formula; symmetry; theory; remark; result
galena (PbS); -; rev-vdW-DF2; -; cell volume V (8 atoms) 212.0 Å³
Cs2RbAuF6; No. 225; PBEsol; -; volume of the conventional unit cell (Z = 4) 842.9 Å³
BaSrNi2Pb6; Amm2; r2SCAN; -; "cell volume 554.5 Å³; number of formula units Z 2; volume per atom 27.73 Å³"
Ca3Ag3As2P; No. 174; PET-OMat-S+D3(BJ) (machine-learned potential); -; unit-cell volume (Z = 1) 181.8 Å³
Cu7Ta2Nb3VO18; No. 12; r2SCAN; -; "cell volume V 1638 Å³; number of atoms in the cell 124"
YZr2Ni3Al3; No. 44; PBE; -; "volume of the conventional unit cell 602.7 Å³; number of formula units Z 4"
VS2; No. 160; r²SCAN+rVV10; -; "unit-cell volume (hexagonal axes) 158.5 Å³; number of formula units Z 3"
LiMg4GaO6; No. 151; HSE06; -; unit cell volume (Z = 3) 326.5 Å³
MgZn3; No. 221; PBEsol; -; "unit cell volume 62.16 Å³; number of formula units Z 1"
GeTe2; No. 152; HSE06; -; "volume of the conventional unit cell 311.1 Å³; number of atoms in the cell 9; volume per atom 34.56 Å³"
Au2SnSb; No. 187; PBEsol; -; "conventional cell volume 91.93 Å³; number of atoms in the cell 4; volume per atom 22.98 Å³"
trigonal Te; No. 154; WC; -; unit-cell volume (3 atoms) 95.48 Å³
CsYCdCl6; No. 149; r²SCAN+rVV10; -; unit cell volume (9 atoms) 308.7 Å³
Mn2RhB2; Cmmm; HSE06; -; "unit cell volume 105.9 Å³; number of atoms in the cell 10"
YNi2Ge2; No. 129; PBEsol; -; "unit cell volume 154.8 Å³; number of atoms in the cell 10"
vysotskite (PdS); No. 84; PBEsol; -; "unit-cell volume 269.6 Å³; number of formula units Z 8; volume per atom 16.85 Å³"
CoPb2; C2/m; HSE03; doubtful: it relaxed to a cell whose proportions differ from the given one's by over 8%; cell volume (Z = 4) 294.4 Å³
Au4Ag2ZnCd; No. 139; HSE06; -; "volume of the conventional unit cell (16 atoms) 280.2 Å³; volume per atom 17.51 Å³"
TaTiW2; No. 225; PBEsol; -; "cell volume V 256.9 Å³; number of formula units Z 4; volume per atom 16.05 Å³"
TlInP2Se6; No. 2; r²SCAN+rVV10; -; unit-cell volume (20 atoms) 533.0 Å³
SrCaO2; No. 59; r²SCAN+rVV10; -; cell volume (8 atoms) 122.5 Å³
Ca6SnSiO2; No. 123; r2SCAN; -; "cell volume V (10 atoms) 216.7 Å³; volume per atom 21.67 Å³"
Pb4Ta2O9; No. 176; r2SCAN; -; "unit-cell volume (30 atoms) 485.4 Å³; volume per atom 16.18 Å³"
YNi2Si2; No. 129; r2SCAN; -; "unit-cell volume 146.6 Å³; number of atoms in the cell 10"
Y2MgVO6; No. 148; r²SCAN+U; -; "cell volume (hexagonal axes) 332.1 Å³; number of formula units Z 3"
α-AgVO3; No. 15; r²SCAN+rVV10; -; "unit cell volume (40 atoms) 542.4 Å³; volume per atom 13.56 Å³"
BaSrAgBi; No. 216; rSCAN; -; "unit-cell volume 561.9 Å³; number of atoms in the cell 16"
Zr2NbMo5; No. 12; r2SCAN; -; "cell volume V 274.5 Å³; number of formula units Z 2"
PbCdF4; No. 123; PBEsol; -; "volume of the conventional unit cell 89.56 Å³; number of formula units Z 1"
Ba4Ga6O12S; No. 217; r2SCAN; -; "unit-cell volume 920.9 Å³; number of atoms in the cell 46; volume per atom 20.02 Å³"
TiSi2-type TiGe2; -; MS-PBEl; -; "cell volume V 379.6 Å³; number of atoms in the cell 24; volume per atom 15.82 Å³"
ZrTiCo2Ge2; No. 8; PBEsol; -; "unit cell volume 173.1 Å³; number of atoms in the cell 12; volume per atom 14.42 Å³"